DFT results

1. monolayer phosphorene on W(110): r²SCAN+rVV10 (remark: the sheet didn't stay whole) unrelaxed work of separation W<sub>sep</sub> 4.635 J m⁻², sheet-to-surface distance 2.031 angstrom, contact work function 4.962 eV, sheet-induced vacuum level shift -0.583 eV
2. monolayer GaSe on NbS2: r²SCAN+rVV10 unrelaxed work of separation W<sub>sep</sub> 0.265 J m⁻², sheet-to-surface distance 3.34 angstrom, contact work function 6.294 eV, sheet-induced vacuum level shift -0.552 eV
3. ML SnS on an Ag (110) electrode: r²SCAN+rVV10 unrelaxed work of separation W<sub>sep</sub> 0.884 J m⁻², sheet-to-surface distance 2.314 angstrom, contact work function 4.175 eV, sheet-induced vacuum level shift -0.278 eV